At the r2SCAN level, CoIrAl₂ [I4/mmm, tetragonal] shows a volume of the unit cell (16 atoms) of 199.8 Å³.
According to r2SCAN, ScNbSi [Pnma, orthorhombic] has a volume of the unit cell (Z = 4) of 220.0 Å³.
According to PBE, LaFeAl₂O₆ [P4/mmm, tetragonal] has a volume of the unit cell of 104.1 Å³, a number of formula units Z of 1 and a volume per atom of 10.41 Å³.
According to r²SCAN+rVV10, Mn₃Ni₂Be₄Tl [I4/mmm, tetragonal] has a volume of the unit cell of 495.2 Å³ and a number of formula units Z of 4.
At the HSE06 level, SrLaFeSnO₆ [Pc, monoclinic] shows a volume of the unit cell of 254.2 Å³ and a number of atoms in the cell of 20.
At the r2SCAN level, Nb₃SiC [Cmcm, orthorhombic] shows a volume of the unit cell (20 atoms) of 288.0 Å³ and a volume per atom of 14.40 Å³.
According to r2SCAN, CdIn4C4H10F12 [R3m] has a volume of the unit cell (hexagonal axes, 93 atoms) of 1107 Å³.
According to r2SCAN, Ta2C [Pbcn] has a volume of the unit cell of 165.4 Å³, a number of formula units Z of 4 and a volume per atom of 13.78 Å³.
According to LDA, LiCaCl₃ [Cmc2₁, orthorhombic] has a volume of the unit cell of 407.0 Å³, a number of formula units Z of 4 and a volume per atom of 20.35 Å³.
According to LDA, Mo₃Cu [Immm, orthorhombic] has a volume of the unit cell (Z = 2) of 114.3 Å³.
At the PET-OMAD-S (machine-learned potential) level, Cu2ZrWO6 [R-3] shows a volume of the unit cell (hexagonal axes, Z = 3) of 333.2 Å³ and a volume per atom of 11.11 Å³.
At the TPSS level, GeSi7 [P-43m] shows a volume of the unit cell of 164.9 Å³, a number of formula units Z of 1 and a volume per atom of 20.62 Å³.
At the SevenNet-0+D3(BJ) (machine-learned potential) level, CdSbO₂F [P2₁/m, monoclinic] shows a volume of the unit cell of 157.0 Å³ and a number of formula units Z of 2.
At the WC level, A15 Zr₃Sn [Pm3̄n, cubic] shows a volume of the unit cell of 172.7 Å³, a number of atoms in the cell of 8 and a volume per atom of 21.59 Å³.
According to r2SCAN, MgZr3Pt2AgAl2 [Amm2] has a volume of the unit cell of 332.0 Å³, a number of atoms in the cell of 18 and a volume per atom of 18.44 Å³.
At the PBEsol level, AlBN₂ [Cm, monoclinic] shows a volume of the unit cell of 71.92 Å³, a number of atoms in the cell of 8 and a volume per atom of 8.991 Å³.
According to r2SCAN, Fe4Ge [R-3m] has a volume of the unit cell (hexagonal axes) of 180.2 Å³ and a number of atoms in the cell of 15.
At the r2SCAN level, Nb2In [I4/mmm] shows a volume of the unit cell of 116.1 Å³ and a number of formula units Z of 2.
According to LAK, RbCdF₃ [Pm3̄m, cubic] has a volume of the unit cell (5 atoms) of 87.81 Å³ and a volume per atom of 17.56 Å³.
According to LDA, RbOH [P2₁/m, monoclinic] has a volume of the unit cell of 89.79 Å³ and a number of formula units Z of 2.
At the MACE-MPA-0 (machine-learned potential) level, TiCoPtAl [P4mm, tetragonal] shows a volume of the unit cell (Z = 1) of 55.53 Å³.
According to r²SCAN+D3(BJ)-ATM, CaTlO6Cl [P312] has a volume of the unit cell of 113.4 Å³, a number of atoms in the cell of 9 and a volume per atom of 12.60 Å³.
At the PBEsol level, Co₄Pd₃ [R3̄m, rhombohedral] shows a volume of the unit cell (hexagonal axes) of 260.9 Å³ and a number of formula units Z of 3.
At the WC level, TiSi₃C₄ [P4̄m2, tetragonal] shows a volume of the unit cell of 89.27 Å³ and a number of formula units Z of 1.
According to r2SCAN, Cd₃ZnS₃Te [Pm, monoclinic] has a volume of the unit cell of 207.7 Å³, a number of atoms in the cell of 8 and a volume per atom of 25.96 Å³.
At the r²SCAN+rVV10 level, Zn₄Te₃Se [P4̄3m, cubic] shows a volume of the unit cell of 213.2 Å³ and a number of formula units Z of 1.
According to PBEsol, double perovskite Ba₂MgMoO₆ has a volume of the unit cell (Z = 4) of 525.1 Å³.
According to SCAN0, ordered BaTe₀.₅Se₀.₅ [P4/mmm, tetragonal] has a volume of the unit cell of 138.1 Å³, a number of atoms in the cell of 4 and a volume per atom of 34.53 Å³.
According to MS2, BaMgAl3 [F222] has a volume of the unit cell of 493.9 Å³ and a number of atoms in the cell of 20.
At the SevenNet-l3i5 (machine-learned potential) level, InAlAsP [R3m, rhombohedral] shows a volume of the unit cell (hexagonal axes) of 296.6 Å³ and a number of atoms in the cell of 12.
According to r2SCAN, IrCo₆Pt₅ [Cmmm, orthorhombic] has a volume of the unit cell of 319.5 Å³ and a number of formula units Z of 2.
At the MACE-MPA-0 (machine-learned potential) level, PtPd₄Bi [C2/m, monoclinic] shows a volume of the unit cell of 203.1 Å³ and a number of formula units Z of 2.